Simulation summary

At the r2SCAN level, AgOF [P-1, triclinic] shows a net spin moment of 0.00 Bohr magnetons per atom.

At the r2SCAN+rVV10 level, C23H34O3 [P1, triclinic] shows an elastic constant C24 of 3.0 GPa, an elastic constant C25 of -2.2 GPa, an elastic constant C26 of 1.0 GPa, an elastic constant C34 of 4.4 GPa, an elastic constant C35 of -3.1 GPa and an elastic constant C36 of -3.0 GPa.